DFT results

half-Heusler titanium cobalt antimonide, -1% uniaxial strain along [110]; r2SCAN meta-GGA; calculated smallest direct gap: 1.904 eV
Ti6In2S (P-62m, hexagonal); r2SCAN meta-GGA; nearest neighbours (Ti–S): 2.44 Å; nearest neighbours (Ti–In): 2.87 Å
SrCo2SbN (Cmcm, orthorhombic); r2SCAN meta-GGA; net magnetic moment: 0.0 μB per atom
Ti2WSn (Cmcm, orthorhombic); DFT (PBEsol); calculated band gap: 0.0 eV
Ba2Si5N8 (Pmn21, orthorhombic), Ni_{Si}, site 4b at 0.25 0.66 0.19; r2SCAN with HSE06 band edges (remark: further charges may be stable); zero phonon line (hole capture at charge -2): 2.39 eV; relaxation energy (hole capture at charge -2): 0.66 eV; mean phonon energy (hole capture at charge -2): 82 meV; lower bound on the Huang Rhys factor (hole capture at charge -2): 8.1; classical barrier to nonradiative capture (hole capture at charge -2): 1.11 eV; emission peak if radiative (hole capture at charge -2): 1.72 eV
CoSn(0001) (P6/mmm) on top of SmSF(001) (P4/nmm); r2SCAN+rVV10 (remark: this method failed a lab check: work of separation); work of separation: 1.51 J/m²
Cu5Si (P4/mmm); r2SCAN meta-GGA; nearest neighbours (Cu–Cu): 2.52 Å; nearest neighbours (Cu–Si): 2.55 Å
yttrium dodecaboride (110) (Fm-3m) on top of niobium pentoxide (100) (C2/c); r2SCAN+rVV10 (remark: this method failed a lab check: work of separation); work of separation: 2.01 J/m²
Sr2ZnTaO6 (C2/m, monoclinic); HSE06 hybrid DFT; sizes of the largest moments within atomic spheres (O): 0.18 μB; sizes of the largest moments within atomic spheres (Zn): 0.12 μB
MoWO5 (Amm2, orthorhombic); r2SCAN meta-GGA; lowest optical phonon at the zone centre (negative if imaginary): 85.76 cm⁻¹
B2 CoFe (Pm-3m), +4.5% biaxial strain in the (110) plane; EAM (force field); energy relative to the unstrained cell: 42.31 meV/atom; mean in-plane stress, positive in tension: 11.84 GPa
Nb12MoSn3 (Pmmm, orthorhombic); r2SCAN meta-GGA; density: 8.85 g/cm³; energy above competing phases: -5 meV/atom; cohesive energy: 5.98 eV/atom; states at Fermi level: 0.82 per eV per atom
Ni12IrCu3 (P4/mmm, tetragonal); r2SCAN meta-GGA; states at the Fermi level: 0.79 per eV per atom
4H-SiC (P63mc), Mg on Si's site next to P on Si's site; HSE06 hybrid DFT; binding energy (positive if they attract) (Fermi level at the valence band's top): -0.06 eV; binding energy (positive if they attract) (Fermi level at mid-gap): 1.00 eV; binding energy (positive if they attract) (Fermi level at the conduction band's bottom): 1.00 eV; binding energy (positive if they attract) (between neutral defects): 3.09 eV
CrIrO4 (Cmmm, orthorhombic); r2SCAN+U; formation energy: -1.6 eV per atom
Cs2CuNbSe4 (Fddd, orthorhombic); r2SCAN+rVV10; gap slope with pressure: 1.4 meV/GPa; calculated gap slope with log volume: -0.02 eV; calculated least direct gap slope with log volume: -0.46 eV; hydrostatic bulk modulus: 18.2 GPa